First-principles data

Calculations on MgScSb (P4/nmm) with r2SCAN meta-GGA yield a ΔE_hull of 92 meV per atom, a cohesive energy of 3.42 eV/atom, an electronic density of states at the Fermi level N(E_F) of 0.51 per eV per atom, a bare electronic specific heat coefficient γ of 3.63 mJ/(mol K²), a mass per unit volume of 4.41 g/cm3 and a formation energy per atom including spin-orbit coupling of -0.654 eV/atom.
With r2SCAN meta-GGA, we obtain for ZrSc2YO (P4/mmm) a ΔE_hull of 123 meV per atom, a cohesive energy of 5.31 eV/atom, an electronic density of states at the Fermi level N(E_F) of 0.80 per eV per atom, a bare electronic specific heat coefficient γ of 9.40 mJ/(mol K²) and a mass per unit volume of 4.74 g/cm3.
Calculations on Ga3Sr3Si2 (Cmcm) with r2SCAN meta-GGA yield a ΔE_hull of 54 meV per atom, a cohesive energy of 3.44 eV/atom, an electronic density of states at the Fermi level N(E_F) of 0.33 per eV per atom, a bare electronic specific heat coefficient γ of 6.24 mJ/(mol K²) and a mass per unit volume of 4.28 g/cm3.
Calculations on Pd3CoGe4 (Pm) with r2SCAN meta-GGA yield a ΔE_hull of 18 meV per atom, a cohesive energy of 4.39 eV/atom, an electronic density of states at the Fermi level N(E_F) of 0.28 per eV per atom, a bare electronic specific heat coefficient γ of 5.20 mJ/(mol K²) and a mass per unit volume of 9.04 g/cm3.
With r2SCAN meta-GGA, we obtain for Ba3Zn2Sn3 (Cmcm) a ΔE_hull of 59 meV per atom, a cohesive energy of 2.98 eV/atom, an electronic density of states at the Fermi level N(E_F) of 0.03 per eV per atom, a bare electronic specific heat coefficient γ of 0.56 mJ/(mol K²), a mass per unit volume of 5.90 g/cm3 and a formation energy per atom including spin-orbit coupling of -0.631 eV/atom.
With r2SCAN meta-GGA, we obtain for AgFeLa4 (C2/c) a ΔE_hull of 84 meV per atom, a cohesive energy of 3.88 eV/atom, an electronic density of states at the Fermi level N(E_F) of 0.87 per eV per atom, a bare electronic specific heat coefficient γ of 12.36 mJ/(mol K²) and a mass per unit volume of 6.58 g/cm3.
Calculations on Pd9Fe2Ti (P4/mmm) with r2SCAN meta-GGA yield a ΔE_hull of 7 meV per atom, a cohesive energy of 4.57 eV/atom, an electronic density of states at the Fermi level N(E_F) of 0.41 per eV per atom, a bare electronic specific heat coefficient γ of 11.6 mJ/(mol K²) and a mass per unit volume of 10.64 g/cm3.
With r2SCAN meta-GGA, we obtain for Eu6SbO12 (R-3) a ΔE_hull of 0.0 meV per atom, a cohesive energy of 5.48 eV/atom, an electronic density of states at the Fermi level N(E_F) of 0.47 per eV per atom, a bare electronic specific heat coefficient γ of 20.9 mJ/(mol K²), a mass per unit volume of 7.52 g/cm3 and a formation energy per atom including spin-orbit coupling of -2.880 eV/atom.
Calculations on Cu4Mg3 (I4/mmm) with r2SCAN meta-GGA yield a ΔE_hull of 89 meV per atom, a cohesive energy of 2.99 eV/atom, an electronic density of states at the Fermi level N(E_F) of 0.31 per eV per atom, a bare electronic specific heat coefficient γ of 5.18 mJ/(mol K²) and a mass per unit volume of 5.15 g/cm3.
Calculations on In3Sr7N2 (Cmmm) with r2SCAN meta-GGA yield a ΔE_hull of 19 meV per atom, a cohesive energy of 3.08 eV/atom, an electronic density of states at the Fermi level N(E_F) of 0.50 per eV per atom, a bare electronic specific heat coefficient γ of 14.3 mJ/(mol K²) and a mass per unit volume of 4.55 g/cm3.
Calculations on BaAg8As4 (I4/m) with r2SCAN meta-GGA yield a ΔE_hull of 91 meV per atom, a cohesive energy of 2.96 eV/atom, an electronic density of states at the Fermi level N(E_F) of 0.30 per eV per atom, a bare electronic specific heat coefficient γ of 9.1 mJ/(mol K²) and a mass per unit volume of 7.82 g/cm3.
With r2SCAN meta-GGA, we obtain for Ga2ZnRh2 (P4/mbm) a ΔE_hull of 74 meV per atom, a cohesive energy of 4.16 eV/atom, an electronic density of states at the Fermi level N(E_F) of 0.35 per eV per atom, a bare electronic specific heat coefficient γ of 4.15 mJ/(mol K²) and a mass per unit volume of 9.37 g/cm3.
Calculations on eta-Fe3Nb3N (Fd-3m) with r2SCAN meta-GGA yield a ΔE_hull of 0.0 meV per atom, a cohesive energy of 5.92 eV/atom, an electronic density of states at the Fermi level N(E_F) of 0.43 per eV per atom, a bare electronic specific heat coefficient γ of 7.07 mJ/(mol K²) and a mass per unit volume of 8.16 g/cm3.
Calculations on SnHgCa (P6_3/mmc) with r2SCAN meta-GGA yield a ΔE_hull of 75 meV per atom, a cohesive energy of 2.46 eV/atom, an electronic density of states at the Fermi level N(E_F) of 0.17 per eV per atom, a bare electronic specific heat coefficient γ of 1.20 mJ/(mol K²), a mass per unit volume of 7.23 g/cm3 and a formation energy per atom including spin-orbit coupling of -0.563 eV/atom.
Calculations on FeZrScSi2 (C2/m) with r2SCAN meta-GGA yield a ΔE_hull of 23 meV per atom, a cohesive energy of 5.49 eV/atom, an electronic density of states at the Fermi level N(E_F) of 0.49 per eV per atom, a bare electronic specific heat coefficient γ of 5.70 mJ/(mol K²) and a mass per unit volume of 5.01 g/cm3.
With r2SCAN meta-GGA, we obtain for BiPd6Sb (Pmma) a ΔE_hull of 27 meV per atom, a cohesive energy of 3.98 eV/atom, an electronic density of states at the Fermi level N(E_F) of 0.51 per eV per atom, a bare electronic specific heat coefficient γ of 9.68 mJ/(mol K²), a mass per unit volume of 12.02 g/cm3 and a formation energy per atom including spin-orbit coupling of -0.273 eV/atom.